Simulation summary

With r2SCAN, we obtain for Fe1 Zn2 (space group Cmcm) a total spin moment per formula unit of 2.54 μB.